Simulation summary

[r²SCAN+U] EuMg2H6 (space group P4/mmm): spin stiffness D = 2.9 meV Å², micromagnetic exchange stiffness = 0.07 pJ/m